Simulation summary

Calculations on Mn3MoO6 in R3, rhombohedral with HSE06 yield a conventional cell volume (hexagonal axes, Z = 3) of 342.9 Å³.